## C2 Ge3 Si1 (space group Cm, monoclinic)
r2SCAN results
min. Si–1NN distance: 1.915 angstrom
longest Si–X distance (X = first-shell neighbor): 1.915 angstrom